DFT results

HSE06 gives triclinic C15H18INO (space group P-1, triclinic) a theoretical VBM–CBM gap of 4.01 eV.